Simulation summary

| Formula | Symmetry | Method | Remark | Result |
|---|---|---|---|---|
| tetragonal Hf3RuIn2 | P4/mmm | PET-OMAD-S (machine-learned potential) | - | volume of the conventional unit cell (6 atoms) 118.2 Å³ |
| SrCo2(PO4)2·2H2O | C2/m | r²SCAN+U | - | volume of the conventional unit cell (38 atoms) 370.1 Å³ |
| hexagonal AlTlS2 | P6_3/mmc | DFT-LDA | - | volume of the conventional unit cell 157.4 Å³; number of atoms in the cell 8; volume per atom 19.68 Å³ |
| monoclinic PbGeS3 | P2_1/c | r²SCAN+rVV10 | - | volume of the conventional unit cell (20 atoms) 497.8 Å³; volume per atom 24.89 Å³ |
| MnO2 | Pnnm | r²SCAN+U | - | volume of the conventional unit cell 184.3 Å³; number of formula units Z 6 |
| orthorhombic Sr3CaFePtO8 | Amm2 | CHGNet 0.3.0 (machine-learned potential) | - | volume of the conventional unit cell (Z = 2) 388.3 Å³; volume per atom 13.87 Å³ |
| triclinic SeOBr2 | P-1 | r²SCAN+D4 | - | volume of the conventional unit cell 232.9 Å³; number of atoms in the cell 8; volume per atom 29.11 Å³ |
| monoclinic W2Mo2SeTe7 | Pm | rev-vdW-DF2 | - | volume of the conventional unit cell 304.9 Å³; number of formula units Z 1 |
| tetragonal Hf2Ge | I4/mcm | DFT (PBEsol) | - | volume of the conventional unit cell 224.8 Å³; number of atoms in the cell 12 |
| tetragonal Rb2MoCl4Br2 | I4/mmm | BEEF-vdW | - | volume of the conventional unit cell 584.2 Å³; number of formula units Z 2; volume per atom 32.46 Å³ |
| orthorhombic TaMoAsBi | Imm2 | PET-OMAD-S (machine-learned potential) | doubtful: it relaxed to a cell whose proportions differ from the given one's by over 8% | volume of the conventional unit cell (8 atoms) 155.2 Å³; volume per atom 19.40 Å³ |
| tetragonal CsPbFBr2 | P4/mmm | rev-vdW-DF2 | - | volume of the conventional unit cell 179.3 Å³; number of atoms in the cell 5 |
| tetragonal Nb5Au2Cd | P4/mmm | r2SCAN meta-GGA | - | volume of the conventional unit cell (8 atoms) 146.0 Å³ |
| triclinic ScTi3S6 | P1 | r2SCAN meta-GGA | - | volume of the conventional unit cell 373.8 Å³; number of atoms in the cell 20 |
| tetragonal SrAl2Te4 | I422 | rev-vdW-DF2 | - | volume of the conventional unit cell (14 atoms) 467.1 Å³ |
| tetragonal CdZn4Se5 | I-4m2 | r²SCAN+rVV10 | - | volume of the conventional unit cell 470.6 Å³; number of formula units Z 2 |
| CoPd5 | R32 | EAM (force field) | - | volume of the conventional unit cell (hexagonal axes, Z = 3) 257.5 Å³ |
| orthorhombic NbMoSi2 | Imm2 | HSE06 hybrid DFT | - | volume of the conventional unit cell 125.9 Å³; number of atoms in the cell 8; volume per atom 15.74 Å³ |
| cubic NaKO | F-43m | DFT (PBE) | - | volume of the conventional unit cell 227.0 Å³; number of formula units Z 4 |
| Sr2RuSnO6 | P4/mmm | DFT (PBE) | doubtful: the cell isn't fully relaxed | volume of the conventional unit cell 133.8 Å³; number of formula units Z 1; volume per atom 13.38 Å³ |
| rhombohedral Ag2BrI | R3m | PET-MAD-S 1.6+D3(BJ) (machine-learned potential) | - | volume of the conventional unit cell (hexagonal axes) 386.2 Å³; number of atoms in the cell 12 |
| trigonal ScYAl2O6 | P-3m1 | DFT (PBEsol) | - | volume of the conventional unit cell 110.0 Å³; number of formula units Z 1 |
| hexagonal Ti2SiSn | P-6m2 | DFT-LDA | - | volume of the conventional unit cell 66.96 Å³; number of atoms in the cell 4; volume per atom 16.74 Å³ |
| cubic Sc3CdN | Pm-3m | r2SCAN meta-GGA | - | volume of the conventional unit cell (5 atoms) 88.40 Å³ |
| monoclinic Sc6SiSe5 | C2/m | r2SCAN meta-GGA | - | volume of the conventional unit cell (Z = 2) 492.2 Å³ |
| tetragonal YPt2Al2 | I4/mmm | r2SCAN meta-GGA | - | volume of the conventional unit cell (10 atoms) 184.7 Å³ |
| Ti2MoReS8 | Pmm2 | PBE+D3(BJ) | - | volume of the conventional unit cell (Z = 1) 210.1 Å³ |
| hexagonal TiWCAs | P6_3mc | HSE12+SOC | - | volume of the conventional unit cell 103.4 Å³; number of atoms in the cell 8 |
| Ni6In5Sn | R32 | HSE06 hybrid DFT | - | volume of the conventional unit cell (hexagonal axes) 621.8 Å³; number of formula units Z 3 |
| C4H15N5O5S | P-1 | r²SCAN+rVV10 | - | volume of the conventional unit cell 500.4 Å³; number of atoms in the cell 60 |
| tetragonal LaAl4 | I4/mmm | DFT (PBE) | - | volume of the conventional unit cell 213.2 Å³; number of atoms in the cell 10 |
| trigonal InScAl4N6 | P3m1 | MACE-MPA-0 (machine-learned potential) | - | volume of the conventional unit cell 145.2 Å³; number of formula units Z 1 |